DFT results

Crystal & Symmetry & Method & Unit cell volume (10 atoms) [Å³] \\
\hline
CoPt2Al2 & Imm2 & EAM (force field) & 144.6 \\